{"compound": "Nb2AlB6", "space_group": "P6/mmm", "method": "the RPA on formation and cohesion (on r2SCAN's orbitals)", "cohesive energy by the RPA [eV per atom]": 6.14, "formation energy by the RPA [eV per atom]": -0.508}